Calculated properties

Q: What does r2SCAN give for Bi₂CeLi₃ (space group P-3m1, No. 164)?
A: The volume of the conventional unit cell is 145.2 Å³, the number of atoms in the cell is 6 and the volume per atom is 24.21 Å³.

Q: What does PET-OMAD-S (machine-learned potential) give for BaSrMg4As4 (space group C2/m)?
A: The volume of the conventional unit cell is 511.5 Å³ and the number of atoms in the cell is 20.

Q: What does PBEsol give for Ag₂MgSr₂Ba (space group I4mm, No. 107)?
A: The volume of the conventional unit cell is 761.5 Å³ and the number of atoms in the cell is 24.

Task: estimate the HSE06 result for orthorhombic perovskite samarium scandate.
Answer: volume of the conventional unit cell (20 atoms) 252.8 Å³ and volume per atom 12.64 Å³

Q: What does PBEsol give for CaBr4 (space group P-1)?
A: The volume of the conventional unit cell (10 atoms) is 306.6 Å³ and the volume per atom is 30.66 Å³.

Task: estimate the HSE12 result for Al₄NiCuTa₄ (space group Amm2, No. 38).
Answer: volume of the conventional unit cell 304.5 Å³, number of atoms in the cell 20 and volume per atom 15.23 Å³

Q: What does PET-OMat-S (machine-learned potential) give for HfTa2CN2 (space group Immm)?
A: The volume of the conventional unit cell (Z = 2) is 135.5 Å³.

Q: What does PBEsol give for Ru₃Mn₈Nb (space group P3m1, No. 156)?
A: The volume of the conventional unit cell is 140.0 Å³ and the number of formula units Z is 1.

Q: What does SevenNet-0 (machine-learned potential) give for Y₂CaO₂ (space group I4/mmm, No. 139) (remark: doubtful: it relaxed to a cell whose proportions differ from the given one's by over 8%)?
A: The volume of the conventional unit cell (Z = 2) is 245.9 Å³.

Task: estimate the optPBE-vdW result for Rh₂InSi (space group P4/mmm, No. 123).
Answer: volume of the conventional unit cell 60.86 Å³ and number of formula units Z 1

Q: What does rev-vdW-DF2 give for InSiS3 (space group P-31m)?
A: The volume of the conventional unit cell (10 atoms) is 219.1 Å³.

Q: What does r²SCAN+rVV10 give for Cs₂Se₅ (space group C2/m, No. 12)?
A: The volume of the conventional unit cell is 468.6 Å³ and the number of formula units Z is 2.

Q: What does r²SCAN+U give for NiCo2F6 (space group P42/mnm)?
A: The volume of the conventional unit cell is 207.0 Å³ and the number of formula units Z is 2.

Q: What does r2SCAN give for Cd₃Sb₂O₈ (space group I4₁/a, No. 88)?
A: The volume of the conventional unit cell (Z = 8) is 1338 Å³.

Q: What does PET-OMat-S (machine-learned potential) give for K2TlIn3Br6 (space group C2)?
A: The volume of the conventional unit cell is 909.6 Å³ and the number of atoms in the cell is 24.

Q: What does LDA give for Ge3Sb4 (space group P63/m)?
A: The volume of the conventional unit cell is 450.0 Å³ and the number of atoms in the cell is 14.

Q: What does r²SCANh give for B2 GaNi?
A: The volume of the conventional unit cell is 23.62 Å³ and the number of atoms in the cell is 2.

Task: estimate the r²SCAN+rVV10 result for Pa3BrO8 (space group C2/m).
Answer: volume of the conventional unit cell (24 atoms) 367.2 Å³ and volume per atom 15.30 Å³

Task: estimate the MACE-MPA-0 (machine-learned potential) result for L21 InAu₂Y.
Answer: volume of the conventional unit cell 346.1 Å³ and number of atoms in the cell 16

Task: estimate the r²SCAN+rVV10 result for tetragonal scheelite bismuth vanadate (space group I4₁/a, No. 88).
Answer: volume of the conventional unit cell (Z = 4) 301.7 Å³ and volume per atom 12.57 Å³

Q: What does SG4 give for Pt2Ga2Sn (space group P-3m1)?
A: The volume of the conventional unit cell (5 atoms) is 89.55 Å³.

Q: What does PBEsol give for ZnCuNi₆N₂ (space group Pm-3m, No. 221)?
A: The volume of the conventional unit cell (Z = 4) is 404.0 Å³ and the volume per atom is 10.10 Å³.

Q: What does PBE give for SnSi2CGe2 (space group Cm)?
A: The volume of the conventional unit cell is 231.5 Å³ and the number of formula units Z is 2.

Task: estimate the r²SCAN+U result for Tc₂Ti₃ZrSr₆O₁₈ (space group P2₁/c, No. 14).
Answer: volume of the conventional unit cell 747.0 Å³ and number of formula units Z 2